DFT results

FeAu(CN)3 (P-1); DFT (r2SCAN); conventional cell volume (16 atoms): 278.1 Å³
Zr5MoRh4 (P4/mmm); DFT (PBEsol); conventional cell volume (10 atoms): 173.5 Å³; volume per atom: 17.35 Å³
Mo₂As₃ (molybdenum arsenide) (C2/m, #12); DFT (r2SCAN); conventional cell volume (20 atoms): 348.8 Å³
Li₄SrCaSi₂O₈ (Pbcm, #57); DFT (r2SCAN); conventional cell volume (64 atoms): 691.8 Å³
Y₂ZnGa intermetallic (Immm, #71); DFT (r2SCAN); conventional cell volume: 180.9 Å³; number of atoms in the cell: 8
Ag₃SnSb (silver tin antimonide) (P2₁/m, #11); vdW-DF2; conventional cell volume: 252.5 Å³; number of atoms in the cell: 10
SrCaZnGa intermetallic (F4̄3m, #216); OFR2; conventional cell volume (16 atoms): 412.4 Å³; volume per atom: 25.78 Å³
AlIn2GaTe2Se2 (C2); DFT (PBEsol); conventional cell volume: 430.5 Å³; number of atoms in the cell: 16
MgPb₂Zn₃Te₆ (magnesium lead zinc telluride) (Pmm2, #25); DFT (PBEsol); conventional cell volume (12 atoms): 409.2 Å³; volume per atom: 34.10 Å³
Cs₂RuZnC₆N₆ (Fm3̄m, #225); MACE-MPA-0 (machine-learned potential); conventional cell volume: 1254 Å³; number of formula units Z: 4
BaGeTeO6 (P-6c2); SevenNet-l3i5 (machine-learned potential); conventional cell volume (Z = 2): 274.2 Å³; volume per atom: 15.23 Å³
HfPo (P6₃/mmc, #194); hybrid DFT (HSE06); conventional cell volume: 102.1 Å³; number of atoms in the cell: 4; volume per atom: 25.52 Å³
In₂Te₅(I) (Cc, #9); r2SCAN+rVV10; conventional cell volume: 982.0 Å³; number of formula units Z: 4; volume per atom: 35.07 Å³
HfS₂ (hafnium sulfide) (P2₁/c, #14); DFT (r2SCAN); conventional cell volume (Z = 4): 242.7 Å³
Ag₂Ga₂S₃Se (P1, #1); PET-OMat-S (machine-learned potential); conventional cell volume: 183.7 Å³; number of atoms in the cell: 8; volume per atom: 22.96 Å³
MgNiSc₄O₈ (magnesium nickel scandium oxide) (F4̄3m, #216); PET-OMat-S (machine-learned potential); conventional cell volume (56 atoms): 685.6 Å³
Ag2GaAlO4 (I-4); DFT (r2SCAN); conventional cell volume: 209.3 Å³; number of formula units Z: 2
RaBaCd₄As₄ (radium barium cadmium arsenide) (P4/mmm, #123); HSEsol; conventional cell volume (10 atoms): 260.3 Å³
LiCa2IBr2ClF (P-1); r2SCAN+rVV10; conventional cell volume (16 atoms): 484.3 Å³; volume per atom: 30.27 Å³
Al₃B₃P₄As₂ (P3m1, #156); DFT (LDA); conventional cell volume (Z = 1): 194.5 Å³
SrCu intermetallic (P6₃/mmc, #194); PET-OMAD-S (machine-learned potential); conventional cell volume (Z = 4): 239.1 Å³
LaCo₂Ge (lanthanum cobalt germanide) (P6₃/mmc, #194); DFT (r2SCAN); conventional cell volume: 153.6 Å³; number of atoms in the cell: 8
body-centered cubic Pd; DFT (PBEsol); conventional cell volume (2 atoms): 29.41 Å³; volume per atom: 14.71 Å³
In₄Ga₂P₃Sb₃ (P3m1, #156); PET-OMAD-S (machine-learned potential); conventional cell volume: 333.7 Å³; number of formula units Z: 1; volume per atom: 27.81 Å³